Hf3TiSb2P2 (P3m1), 121Sb Mössbauer spectrum / r2SCAN / average isomer shift relative to InSb 1.41 mm/s